Calculated properties

Within r²SCAN+rVV10, C4H16N10O6Se (P-1) is found to have an E above hull of 175 meV per atom, a crystal binding energy relative to isolated atoms of 4.12 eV/atom and a ρ of 1.92 g/cc.

Within r2SCAN, a neutral vacant Mn site (Va_Mn) in La4Cu6MnS10 (P-1) (Mn-rich growth conditions) is found to have an E_f of 2.14 eV.

TlPb2InSe4 (Cmmm) was studied in r2SCAN, where its net spin moment equals 0.00 μ_B/atom.

Ga2S3 (R-3m) was studied in r²SCAN with spin–orbit coupling, where its VB spin splitting equals 0.00 meV, its linear spin-splitting coefficient for holes equals 0.00 eV Å, its conduction-band spin splitting equals 0.00 meV and its conduction-band spin-splitting coefficient α equals 0.00 eV Å.

C15H15O2RuS (P-1) was studied in r²SCAN+rVV10, where its unsigned quadrupole coupling constant (QCC) of S equals 26.8 MHz and its position of the highest-frequency peak in the sulfur NQR spectrum equals 14.0 MHz.

Within r2SCAN, La2Zn3In5 (Ibam) is found to have a bandwidth of hyperbolic dispersion of 0.00 eV and a ⟨ε_2^inter⟩ (800–2500 nm) of 39.

IrBe2 (Fddd) was studied in r²SCAN+rVV10, where its ρ equals 11.57 g/cc, its crystal binding energy relative to isolated atoms equals 5.61 eV/atom and its DOS at E_F equals 0.502 per eV per atom.

Within r2SCAN, La4AlGe (F-43m) is found to have an electric field gradient (EFG) V_zz at aluminum nuclei of 1.27 ×10²¹ V/m², an EFG asymmetry parameter η at the Al site of 0.00, an unsigned quadrupole coupling constant (QCC) of Al of 4.52 MHz, a position of the highest-frequency peak in the aluminum NQR spectrum of 1.35 MHz, an electric field gradient (EFG) V_zz at germanium nuclei of -6.32 ×10²¹ V/m² and an EFG asymmetry parameter η at the Ge site of 0.00.

Ba3Sr2In2 (R-3m) was studied in r2SCAN, where its EFG asymmetry parameter η at the In site equals 0.00.

Within HSE06, Li2YScSe4 (P2/m) is found to have a computed band-gap energy of 2.19 eV.

Ta4CO3 (Pm-3m) was studied in LDA (remark: doubtful: it includes the strain energy of another functional's geometry), where its ΔE_mix vs. Fm-3m TaC and Fm-3m TaO equals -38.06 meV per atom.

TeSe (P1) was studied in diffusion Monte Carlo on cohesion (with LDA's fixed nodes), where its cohesive energy E_coh from diffusion quantum Monte Carlo equals 2.448 eV/atom.

Within r2SCAN, C substituting for N adjacent to Ti substituting for Al (C_N–Ti_Al) in wurtzite AlN (P63mc) (remark: at or just beyond a band edge in HSE06) is found to have an E(-1/-2) - E_VBM of 5.28 eV.

Within r2SCAN, TbPd2Ge2 (I4/mmm) is found to have a mean Tb on-site force constant of 68 N/m, a mean Pd on-site force constant of 105 N/m and a mean Ge on-site force constant of 150 N/m.

Within HSEsol, Ga5P3Se3 (Pmm2) is found to have an average electron effective mass of 0.21 mₑ.

Li4V3OF11 (P1) (temperature: 300) was studied in HSE06, where its four-phonon scattering fraction for heat-carrying phonons at 300 K (BTE, HSE06) equals 14.7 % and its phonon mean free path at 50% cumulative lattice thermal conductivity at 300 K (BTE, HSE06) equals 9.3 nm.

Ba2OsBiO6 (R-3) (P = 1.5 GPa) was studied in HISS (remark: not the ground state), where its wavenumber of the lowest-lying optical phonon at the Brillouin zone centre (negative if imaginary) equals 33.18 cm^-1.

Within r²SCAN+DMFT at 600 K with a fixed double counting, CaPdSn (Pnma) is found to have a magnetic-ion character at the poorer band edge in DMFT, set to 0 if gapless or if a wide band determines the gap of 0.00 %.

Mg4GeSe6 (Cc) was studied in r²SCAN+rVV10 shifted to the HSE06 gap, where its computed E_onset − E_g equals 0.58 eV, its direct absorption onset at α = 10 μm⁻¹ equals 3.74 eV, its direct optical absorption coefficient α at λ = 589 nm equals 0.15 per μm and its maximum theoretical PV efficiency for a 0.5-micrometer-thick absorber (direct absorption only) equals 10.5 %.

Within r2SCAN, LiBaNpO5 (C2/c) is found to have a shortest Np–O distance of 1.94 Å, a shortest Li–O distance of 2.01 Å and a shortest Ba–O distance of 2.58 Å.

Within r2SCAN, Ca3CoIrO6 (R-3c) is found to have a computed band-gap energy of 0.37 eV.

Within PBEsol, CuCoP2O7 (C2) (P = 16 GPa) (remark: doubtful: the run may have ended in a false, metastable or unconverged electronic or spin state) is found to have a maximum local spin moment of 2.684 μB.

Within HSE06, brannerite-type MgV2O6 is found to have a computed minimum direct band gap of 4.17 eV.

Rb2BaNp2S7 (I4/mmm) was studied in r²SCAN+rVV10, where its average QTAIM atomic volume of Rb equals 29.5 Å^3, its average QTAIM atomic volume of Ba equals 28.0 Å^3, its average QTAIM atomic volume of Np equals 17.7 Å^3 and its average QTAIM atomic volume of S equals 32.5 Å^3.

Within HSE06, Th3AuAsSe (Imm2) is found to have a computed band-gap energy of 0.00 eV.

MnV3Se6 (R3) was studied in r2SCAN (remark: metallic, and in good metals electrons carry most of the heat), where its Pugh's ratio B/G equals 2.01, its speed of longitudinal sound waves equals 4.87 km s⁻¹, its transverse acoustic velocity equals 2.67 km s⁻¹, its Debye velocity equals 2.97 km s⁻¹, its Θ_D equals 324 K and its theoretical minimum κ_L equals 0.76 W/m-K.

ZnAlAsS (R3m) (temperature: 300) was studied in r2SCAN, where its κ_ph ∥ c (300 K, BTE, r2SCAN) equals 17.17 W/m-K.

amorphous As34S66 was studied in r²SCAN with HSE06's shift (remark: a learned potential made the glass), where its refractive index at 1550 nm equals 2.396.

Electrons in γ-SeO2 was studied in r²SCAN with spin–orbit coupling, where its absolute Seebeck coefficient S(T = 300 K) at doping level N = 1e+18 cm⁻³ equals -580 uV/K, its absolute Seebeck coefficient S(T = 300 K) at doping level N = 1e+19 cm⁻³ equals -382 uV/K, its absolute Seebeck coefficient S(T = 300 K) at doping level N = 1e+20 cm⁻³ equals -188 uV/K and its absolute Seebeck coefficient S(T = 300 K) at doping level N = 1e+21 cm⁻³ equals -51 uV/K.

MnFe4N5 (I-4) (j: 1.1, double counting: following, bands: r2scan, kelvin: 600) was studied in r²SCAN+DMFT at 600 K with J = 1.1 eV, paramagnetic, where its gap in the paramagnetic DMFT spectral function equals 0.0 eV.

Within r²SCAN+rVV10, Sn6AsTe3Se2 (C2/m) is found to have a centroid of the occupied Se 4p PDOS (E_F = 0) of -3.30 eV.

Within r2SCAN, RbVO3 (Pbcm) is found to have a ρ of 3.56 g/cc, a signed distance to the hull of all other phases (positive above) of -20 meV per atom and a crystal binding energy relative to isolated atoms of 5.33 eV/atom.